Crystal	Symmetry	Theory	Depth of absorption at 30.4 nm by TDDFT [nm]	Depth of absorption at 58.4 nm by TDDFT [nm]	Reflectance at 30.4 nm by TDDFT [%]	Reflectance at 58.4 nm by TDDFT [%]
cubic Co₂TiSi	Fm3̄m	r2SCAN	10.2	11.0	1.8	15.8